Compound & Symmetry & System & Theory & Remark & Result \\
\hline
chalcopyrite MgSiP$_2$ & - & - & r²SCAN & - & frequency-pressure slope of the highest phonon mode 7.8 cm-1/GPa; mode Grüneisen parameter of the highest-frequency phonon 1.27; lowest mode Grüneisen parameter γ$_i$, excluding modes below 50 cm-1 -1.2; B$_0$ 78 GPa \\
HfSnO$_4$ & Pm & - & r²SCAN & - & atomic volume 11.6 A^3/atom \\
zinc blende AlSb & - & hydrogen interstitial defect, in the growth environment that most promotes this defect & r2SCAN+rVV10 with HSE06 band edges & - & defect formation energy with E$_F$ halfway between the VBM and CBM 1.65 eV \\
Mo(O$_2$)F$_5$ & Immm & - & HSE06 & - & magnitude of the largest O magnetic moment within atomic spheres 0.57 μB; magnitude of the largest Mo magnetic moment within atomic spheres 0.50 μB \\
Au$_2$SbTe & R$\bar{3}$m & - & r²SCAN & - & intensity reflection coefficient at 450 nm 70 %; intensity reflection coefficient at 550 nm 70 %; intensity reflection coefficient at 633 nm 76 %; intensity reflection coefficient at 650 nm 77 % \\
Li$_3$CuNp$_2$S$_6$ & C2/m & - & r²SCAN & - & total magnetic moment per atom 0.00 μ_B/atom \\
LiLa2O3H & Immm & (010) surface, 3.7 Å film & HSE06 & - & computed smallest valence-to-conduction band gap at the same k-point 4.373 eV \\
InGa4AlSb6 & P3m1 & -4.5% uniaxial strain along [11-20], other dimensions held & SOGGA & without LO-TO splitting & highest-frequency Γ mode without LO–TO splitting 337 cm-1 \\
TlPdTe & C2/m & - & r2SCAN+rVV10 & - & mean Bader charge on thallium atoms 0.38 e; mean Bader charge on palladium atoms -0.27 e; mean Bader charge on tellurium atoms -0.11 e \\
YAuZn$_4$ & P$\bar{6}$m2 & - & r²SCAN & - & elastic stiffness constant C$_{11}$ 154 GPa; elastic stiffness constant C$_{12}$ 73.2 GPa; elastic stiffness constant C$_{13}$ 67.9 GPa; elastic stiffness constant C$_{33}$ 194 GPa; elastic stiffness constant C$_{44}$ 53.4 GPa \\
Gd$_4$Co$_3$Ga$_{16}$ & P4/mmm & - & r²SCAN & - & Ga 4s electron count per atom (filled states) 1.1; gallium 4s band centre (filled states only, Fermi level at zero) -6.47 eV; Ga 4p electron count per atom (filled states) 2.0; gallium 4p band centre (filled states only, Fermi level at zero) -3.43 eV \\
Sr2Mg3Cu2 & C2/m & (010) surface, ending in Sr2Mg3Cu2 over Sr2Mg3Cu2 & r²SCAN & - & displacement of surface strontium atoms away from the middle of the slab 0.16 Å; displacement of surface copper atoms away from the middle of the slab -0.34 Å \\
MoTe$_4$Br & P$\bar{1}$ & valence-band holes & r2SCAN + SOC & The undoped crystal's own electrons and holes change the coefficient by 10 μV/K or more up to 10¹⁹ per cm³ at 900 K, and the second set's often at heavier doping and lower temperature too. Those values, of which some even have their sign reversed, hang on the gap, and on giving electrons and holes the same relaxation time. r2SCAN usually makes a gap too narrow. HSE06 gives these bands a gap of 1.29 eV & Seebeck coefficient (1e+18 cm⁻³ doping, 300 K) 592 μV/K; Seebeck coefficient (1e+19 cm⁻³ doping, 300 K) 394 μV/K; Seebeck coefficient (1e+20 cm⁻³ doping, 300 K) 205 μV/K; Seebeck coefficient (1e+21 cm⁻³ doping, 300 K) 52 μV/K \\
NbVMo14 & Cmmm & - & r²SCAN & - & real part of the dielectric function at 633 nm -1.1; Im(ε) at 633 nm 30 \\
Cs4Rb2Zn2O5 & C2/m & - & r²SCAN & - & shortest Zn–O bond length 1.88 Å; shortest Rb–O bond length 2.74 Å; shortest Cs–O bond length 2.91 Å \\
LiVCl$_4$ & P$\bar{1}$ & - & r2SCAN+U+rVV10 & - & m$_e$* at 3° from b 7.0 m_e \\
BaCaHfSnO$_6$ & F$\bar{4}$3m & - & r2SCAN shifted to the HSE06 gap & - & n(0) 1.96; electronic contribution to the dielectric constant 3.83; index of refraction at 589 nm 1.99; constringence 42; direct absorption edge (α = 1 μm⁻¹) 6.08 eV; computed E$_{onset}$ − E$_g$ 0.53 eV \\
As$_2$Te$_3$O$_{11}$ & P$\bar{1}$ & at a temperature of 300 K & r2SCAN+rVV10 & - & phonon frequency below which 50% of the heat is carried for a grain size of 100 nm 47 cm-1; phonon frequency below which 90% of the heat is carried for a grain size of 100 nm 200 cm-1 \\
LuTeI & P3m1 & - & r2SCAN+rVV10 & - & electron mass m* in the basal (ab) plane 0.42 m_e; electron mass parallel to the c-axis 5.7 m_e \\
B3AsO6 & R3 & - & HSE06 & - & computed bandgap 6.84 eV \\
cubic antiperovskite Ni$_3$CuN & - & (210) slab & r²SCAN & - & E$_{surf}$ 2.03 J m-2 \\
SrTiO3 & P4mm & interstitial Ti & HSE06 & By its imaginary polar vibration the perfect crystal would distort at 0 K, and these numbers are for the undistorted form & (4+/3+) transition level above the valence band 2.41 eV; (4+/3+) transition level below the conduction band 0.95 eV \\
amorphous Si–B–Zr–O (21.4 at.% Si, 10.5 at.% B, 3.2 at.% Zr and 64.9 at.% O) & - & - & r2SCAN+rVV10 & a learned potential made the glass & Cahill–Pohl κ$_{min}$ at 300 K 0.89 W m⁻¹ K⁻¹; κ$_{min}$ (Cahill-Pohl, high-T limit) 0.99 W m⁻¹ K⁻¹; longitudinal sound velocity 4.88 km s⁻¹; transverse acoustic velocity 2.83 km s⁻¹ \\
La6FeCoIn2 & I4mm & (110) surface, ending in La4FeCo over La2In2 & r²SCAN & - & work function 3.01 eV \\
Hf$_3$Mo$_2$Si$_4$ & P2$_1$2$_1$2$_1$ & dilute Cu impurity & r²SCAN & - & enthalpy of dissolution per Cu atom 0.53 eV; E$_{sol}$(Cu) at the solubility limit 0.81 eV; ΔV$_{rel}$(Cu) -7.5 Å3; solution enthalpy difference (at saturation minus from the element) 0.28 eV \\
a-HfO$_2$ with a V$_3$W metal gate & - & - & r²SCAN & a learned potential made the glass; this method failed a lab check: effective work function on HfO₂ & effective work function 3.695 eV \\
HfAuAl & P-6m2 & neutral Au-on-Hf antisite, 36-atom cell, from the pure elements & GGA-PBEsol & - & formation energy 1.31 eV \\
LaNi$_4$Au & F$\bar{4}$3m & - & r²SCAN & - & Au 5d electron count per atom (filled states) 9.6; gold 5d band centre (filled states only, Fermi level at zero) -4.43 eV \\
YScMgZn & P4mm & - & r²SCAN & - & magnitude of the Zn quadrupole coupling constant 1.86 MHz; frequency of the uppermost Zn NQR line 0.559 MHz \\
Mg$_4$Pt$_7$Si$_6$ & Im$\bar{3}$m & - & r²SCAN & - & DOS at E$_F$ with SOC 0.18 per eV per atom; E$_{coh}$ with spin-orbit coupling 4.97 eV/atom \\
MnTeO$_4$ & P2/c & - & HSE06 & - & magnitude of the largest Mn magnetic moment within atomic spheres 4.19 μB \\
Bi$_3$(TeO$_6$)(BO$_3$) & P6$_3$ & gap: own & r2SCAN, with independent particles & - & largest principal static electronic refractive index n(0) 2.23; effective single-oscillator energy 6.7 eV \\